According to r2SCAN meta-GGA, Ta3In (#123) has a magnetic moment of 0.00 μB per formula unit.
According to r2SCAN+rVV10, Y4Cu3Bi8 (P-4m2) has a magnetic moment of 0.00 μB per formula unit.
According to GGA-PBEsol, MnAuCuAl (#216) has a magnetic moment of 3.63 μB per formula unit.
According to r2SCAN meta-GGA, SrZnTl (P63/mmc) has a magnetic moment of 0.00 μB per formula unit.
At the HSE06 hybrid DFT level, Ag8PbMg16CdGa6S32 (#111) shows a magnetic moment of 0.00 μB per formula unit.
At the r2SCAN meta-GGA level, Zr2CdB3 (#164) shows a magnetic moment of 0.00 μB per formula unit.
At the r2SCAN meta-GGA level, Al4CON2 (#121) shows a magnetic moment of 0.00 μB per formula unit.
At the r2SCAN+rVV10 level, RhNbO4 (#109) shows a magnetic moment of 0.00 μB per formula unit.
According to r2SCAN meta-GGA, Eu3(BH4)3(BO3) (#36) has a magnetic moment of 21.00 μB per formula unit.
According to r2SCAN+U, Cu2CoTi3(PO4)6 (#1) has a magnetic moment of 0.00 μB per formula unit.
At the MS-PBEl level, Ni6AlSi (#123) shows a magnetic moment of 1.28 μB per formula unit.
According to r2SCAN meta-GGA, NiAlSi (#216) has a magnetic moment of 0.00 μB per formula unit.
According to HSE06 hybrid DFT, ZrSn2O6 (#58) has a magnetic moment of 0.00 μB per formula unit.
According to r2SCAN+rVV10, MgZn2Cl6 (#162) has a magnetic moment of 0.00 μB per formula unit.
At the LAK level, CdCoS2 (#115) (remark: not the ground state) shows a magnetic moment of 2.98 μB per formula unit.
According to r2SCAN meta-GGA, CaGeP2Se6 (P21) has a magnetic moment of 0.00 μB per formula unit.